Simulation summary

monoclinic Tl$_2$Mn$_3$Te$_6$ (space group C2/m) | r²SCAN+rVV10 | energy above hull (E$_{hull}$): 26 meV/atom | crystal binding energy relative to isolated atoms: 3.14 eV atom⁻¹ | density of states at the Fermi energy: 0.39 per eV per atom | bare electronic specific heat coefficient γ: 10.2 mJ/(mol K²) | mass density: 6.88 g/cc | SOC-corrected formation energy: -0.388 eV atom⁻¹
NbS (space group P-6m2) | r2SCAN | average linear CTE at room temperature: 8.034 10⁻⁶/K | Grüneisen parameter at room temperature: 1.895 | Cp (300 K): 45.34 J/(mol K) | entropy S at T = 298.15 K: 49.10 J/(mol K)